First-principles data

[r²SCAN] Sm(SO4)(OH) (P2_1/c), at a temperature of 300 K: cubic anharmonic force as a percentage of the harmonic force at classical thermal displacements = 14
[r²SCAN] Ca2ScOsO6 (P21/c), at 300 K: cubic anharmonic force as a percentage of the harmonic force at classical thermal displacements = 15, percent of heat-carrying phonon scattering due to four-phonon processes = 7, Wigner coherence term as a percentage of total κL = 7
[r2SCAN+rVV10] Ba2Sr2BiSbO (I4mm), at a temperature of 300 K: cubic anharmonic force as a percentage of the harmonic force at classical thermal displacements = 17, percent of heat-carrying phonon scattering due to four-phonon processes = 21, Wigner coherence term as a percentage of total κL = 7
[r2SCAN+U] MnOF (Imma), at a temperature of 600 K: cubic anharmonic force as a percentage of the harmonic force at classical thermal displacements = 24, percent of heat-carrying phonon scattering due to four-phonon processes = 24, Wigner coherence term as a percentage of total κL = 10